DFT results

U2Pt3Al (P63/mmc) by r²SCAN => total magnetic moment 0.00 μB per formula unit
Ca2 Pt1 Sb1 Sr2 Te3 (P63/mmc, hexagonal) by r²SCAN => total magnetic moment per formula unit 0.00 μB
Hf1 P4 Si2 (R-3m, rhombohedral) by r²SCAN => net magnetic moment 0.00 μB/formula unit
As1 Cr1 O1 Ra1 (P4/nmm, tetragonal) by r2SCAN+rVV10 => total spin moment 3.55 μB/formula unit
Nb1 Sn3 Te5 (P312, trigonal) by r2SCAN+rVV10 => total magnetic moment per formula unit 0.00 μB
TbCuAs2 (P4/nmm) by WC (remark: other calculations of this phase find no net moment) => total spin moment 6.01 μB/formula unit
Pt3Ge2 (Cmcm) by r²SCAN => magnetic moment per formula unit 0.00 μB
Cd1 Mg1 S2 (Pmc21, orthorhombic) by HSE06 => magnetic moment per formula unit 0.00 μB
Co3 Ga1 (Fm-3m, cubic) by AM05+SOC (remark: doubtful: the run may have ended in a false, metastable or unconverged electronic or spin state) => magnetic moment 0.10 μB/formula unit
Sr4Al6O12S (I-43m) by r²SCAN => net moment 0.00 μB/formula unit
alpha-Sm2S3 by r²SCAN (remark: 4f moments left out) => total spin moment 0.00 μB per formula unit
Al1 Cl6 Ti1 (R-3, rhombohedral) by PBEsol (remark: another spin order may be lower) => net magnetic moment 1.00 μB/formula unit
PbHgF4 (I4/mcm) by r²SCAN => total spin moment per formula unit 0.00 μB
Cs2 I6 Zr1 (P63mc, hexagonal) by r2SCAN+rVV10 => net magnetic moment 0.00 μB/formula unit
Ac3 K3 S8 U1 (R-3m, rhombohedral) by r2SCAN+rVV10 => net moment per formula unit 0.00 μB
Ba1 F4 Mn1 (Cmc21, orthorhombic) by r2SCAN+U+rVV10 => total magnetic moment 0.00 μB per formula unit
O6 Pb1 Rb2 Ti2 (I4/mmm, tetragonal) by r²SCAN => magnetic moment per formula unit 0.00 μB
Ni8Sb (I4/mmm) by vdW-DF-C09 => total magnetic moment 1.74 μB per formula unit
C20H22CuO4 (P-1, triclinic) by r2SCAN+rVV10 => total magnetic moment per formula unit 1.00 μB
Ag1 Cr1 La1 O4 (P4/nmm, tetragonal) by r²SCAN (remark: another spin order may be lower) => magnetic moment 2.00 μB/formula unit
Cr1 Mg6 O8 Zn1 (P4/mmm, tetragonal) by r2SCAN+U => total magnetic moment per formula unit 3.98 μB
Co1 Ga1 Mg1 O4 (Imma, orthorhombic) by r²SCAN => total spin moment per formula unit 0.00 μB
Ga4 Ni3 Pt1 (R3, rhombohedral) by r²SCAN => total magnetic moment 0.00 μB per formula unit
Cd1 F6 Pb2 (Immm, orthorhombic) by r²SCAN => total magnetic moment per formula unit 0.00 μB
Co2Cu (I4/mcm) by MS-PBEl (remark: another spin order may be lower) => total spin moment 3.63 μB/formula unit
Gd1 O6 Os1 Sr2 (P21/c, monoclinic) by r²SCAN => total magnetic moment 0.00 μB per formula unit
N4 U3 Zr1 (Pm-3m, cubic) by r²SCAN => magnetic moment per formula unit 0.00 μB
C2 Na2 Pt1 (P-3m1, trigonal) by r2SCAN+rVV10 => net magnetisation per formula unit 0.00 μB
Ba5 C2 F2 (Cm, monoclinic) by r²SCAN => magnetic moment 1.14 μB per formula unit
Hf1 Pd1 Zr2 (Cmcm, orthorhombic) by r²SCAN => total magnetic moment 0.00 μB per formula unit
Hg(IO3)2 (P21) by r²SCAN => net moment 0.00 μB/formula unit
Co6 Ni5 Pd1 (Immm, orthorhombic) by r²SCAN (remark: another spin order may be lower) => magnetic moment per formula unit 15.16 μB